Simulation summary

Ca$_{3}$GeN$_{3}$ (R-3) by r²SCAN => average volume per atom 16 A^3/atom